Computed values

r2SCAN predicts that CdPtPuO6 (space group P-31c) has a volume of the conventional unit cell of 238.1 Å³ and a number of formula units Z of 2.
r2SCAN predicts that YScCo2Ge4 (space group Pmma) has a volume of the conventional unit cell of 270.9 Å³, a number of formula units Z of 2 and a volume per atom of 16.93 Å³.